TiN on 1.8 nm HfO2 and 0.7 nm SiO2, cap plane with 1 Al and 2 Zr, oxygen plane with 3 vacant, contact plane with 4 vacant, second plane with 4 O by VASP (PBE) → V_GS(th) -0.534 V, base-10 logarithm of the gate leakage current density -0.371 A/cm², gate effective work function 3.67 eV
ZrN/HfO2/SiO2 heterostructure (t_HfO2 = 1.8 nm, t_SiO2 = 0.7 nm) whose cap, oxygen and contact planes respectively contain 1 Ti, 3 vacant site(s) and 4 vacant site(s) by drift-diffusion with the PBEsol/HSE06 barrier → V_GS(th) -0.0232 V, Q_ch/q 11.5 10¹²/cm²
HfN-gated stack (high-k: 2.6 nm HfO2, IL: 0.4 nm SiO2) incorporating 2 N (O plane) and 1 Pt (contact plane) by our DFT code (PBE) → V_GS(th) -0.443 V, base-10 logarithm of the gate leakage current density -2.23 A/cm², gate effective work function 3.76 eV, ideal work of separation 7.19 J/m2
WC/HfO2(2.8 nm)/SiO2(0.4 nm) MOS structure whose oxygen plane contains 1 N by our DFT code (LDA) → V_GS(th) 0.386 V, base-10 logarithm of the gate leakage current density -7.20 A/cm², Q_ch/q 5.00 10¹²/cm², gate effective work function 4.59 eV, ideal work of separation 4.53 J/m2
TiC/HfO2 (1.8 nm)/SiO2 (0.7 nm) gate stack with 3 C in the oxygen plane and 3 Hf plus 1 Ta in the contact plane by our DFT code (PBE) → V_GS(th) 0.350 V, base-10 logarithm of the gate leakage current density -4.13 A/cm², Q_ch/q 5.20 10¹²/cm², gate effective work function 4.55 eV, ideal work of separation 8.79 J/m2